DFT results

VHfCN (P4/nmm, tetragonal) by MACE-MPA-0 (machine-learned potential) → modulus of rigidity (Hill average) 128.0 GPa, isotropic Young's modulus in the Voigt–Reuss–Hill (VRH) scheme 329.9 GPa, C11 514.0 GPa, C12 220.9 GPa, C13 132.4 GPa, C33 387.1 GPa
CdSn4S5 (R-3m) by MACE-MPA-0 (machine-learned potential) → modulus of rigidity (Hill average) 18.36 GPa, isotropic Young's modulus in the Voigt–Reuss–Hill (VRH) scheme 50.09 GPa, C11 79.84 GPa, C12 49.02 GPa, C13 52.72 GPa, C33 84.67 GPa